β-Cu2V2O7 [C2/c, no. 15] / r2SCAN+U / mean Bader basin volume (Cu): 10.8 Å³ / mean Bader basin volume (V): 7.5 Å³ / mean Bader basin volume (O): 15.7 Å³
elpasolite Cs2KEuF6 / r2SCAN / mean Bader basin volume (Cs): 37.6 Å³ / mean Bader basin volume (K): 18.1 Å³ / mean Bader basin volume (Eu): 14.8 Å³ / mean Bader basin volume (F): 18.0 Å³
Li3CoGa3O8 [R-3m, no. 166] / r2SCAN+U / mean Bader basin volume (Li): 3.0 Å³ / mean Bader basin volume (Co): 6.6 Å³ / mean Bader basin volume (Ga): 6.9 Å³ / mean Bader basin volume (O): 12.8 Å³
CuFe2InSe4 [I-42m] / r2SCAN / mean Bader basin volume (Cu): 15.3 Å³ / mean Bader basin volume (Fe): 14.7 Å³ / mean Bader basin volume (In): 21.0 Å³ / mean Bader basin volume (Se): 30.5 Å³
LaEuH5 [I4_1md, no. 109] / r2SCAN / mean Bader basin volume (La): 20.8 Å³ / mean Bader basin volume (Eu): 19.1 Å³ / mean Bader basin volume (H): 9.4 Å³
Y4As3Te [P6_3/mmc, no. 194] / r2SCAN+rVV10 / mean Bader basin volume (Y): 15.9 Å³ / mean Bader basin volume (As): 33.6 Å³ / mean Bader basin volume (Te): 40.1 Å³
Sr3(Se2O5)(SeO3)Cl2 [Pnma, no. 62] / r2SCAN / mean Bader basin volume (Sr): 17.2 Å³ / mean Bader basin volume (Se): 15.7 Å³ / mean Bader basin volume (Cl): 31.6 Å³ / mean Bader basin volume (O): 14.8 Å³
ScMo2 [Fd-3m] / r2SCAN / mean Bader basin volume (Sc): 11.4 Å³ / mean Bader basin volume (Mo): 21.5 Å³
CaMg2AgIn4 [R-3m, no. 166] / r2SCAN / mean Bader basin volume (Ca): 14.9 Å³ / mean Bader basin volume (Mg): 8.7 Å³ / mean Bader basin volume (Ag): 22.5 Å³ / mean Bader basin volume (In): 34.0 Å³
Cd(VO)2(PO4)2 [P21/c] / r2SCAN+U / mean Bader basin volume (Cd): 15.4 Å³ / mean Bader basin volume (V): 7.3 Å³ / mean Bader basin volume (P): 2.7 Å³ / mean Bader basin volume (O): 14.1 Å³
LiAg5Br6 [P3m1, no. 156] / r2SCAN+rVV10 / mean Bader basin volume (Li): 4.2 Å³ / mean Bader basin volume (Ag): 21.9 Å³ / mean Bader basin volume (Br): 34.9 Å³
Cu2ZnF6 [Pnnm] / r2SCAN+U / mean Bader basin volume (Cu): 9.3 Å³ / mean Bader basin volume (Zn): 8.6 Å³ / mean Bader basin volume (F): 13.4 Å³
Ba3Mg7Zn2 [R-3m, no. 166] / r2SCAN / mean Bader basin volume (Ba): 33.4 Å³ / mean Bader basin volume (Mg): 23.4 Å³ / mean Bader basin volume (Zn): 45.7 Å³
C24H32Lu2O22 [P-1] / r2SCAN+rVV10 / mean Bader basin volume (Lu): 11.4 Å³ / mean Bader basin volume (H): 3.3 Å³ / mean Bader basin volume (C): 9.6 Å³ / mean Bader basin volume (O): 16.3 Å³
C14H18N12O8Zn [P-1, no. 2] / r2SCAN+rVV10 / mean Bader basin volume (Zn): 8.9 Å³ / mean Bader basin volume (C): 8.2 Å³ / mean Bader basin volume (O): 17.5 Å³ / mean Bader basin volume (N): 13.4 Å³ / mean Bader basin volume (H): 3.9 Å³
rock salt ZnO [Fm-3m, no. 225] / r2SCAN / mean Bader basin volume (Zn): 8.5 Å³ / mean Bader basin volume (O): 11.0 Å³